formula  symmetry  method  remark  mixing enthalpy with respect to P-6m2 TiO and P-6m2 TiSe [meV per atom]
Ti6Se5O  P-62m  LAK  doubtful: it includes the strain energy of another functional's geometry  169.1